Sr$_{2}$Ag$_{2}$In in C2/c, monoclinic | r2SCAN | ⟨V$_{Bader}$⟩(Sr) 21.7 Å3 | ⟨V$_{Bader}$⟩(Ag) 30.5 Å3 | ⟨V$_{Bader}$⟩(In) 37.2 Å3